DFT results

At the MACE-MPA-0 (machine-learned potential) level, GdAgOSe in P4/nmm shows a cell volume V of 151.2 Å³, a number of formula units Z of 2 and a volume per atom of 18.90 Å³. At the r²SCAN+D3(BJ) level, Hf2PtSe3Te3 in Cm, no. 8 shows a cell volume V (Z = 2) of 482.8 Å³. According to r2SCAN meta-GGA, La2Pd3CuGa4 in P-4m2, no. 115 has a cell volume V of 193.7 Å³, a number of formula units Z of 1 and a volume per atom of 19.37 Å³. According to DFT (PBEsol), Mg3Y3Hg3Tl2In in Imm2, no. 44 has a cell volume V of 555.5 Å³, a number of atoms in the cell of 24 and a volume per atom of 23.15 Å³.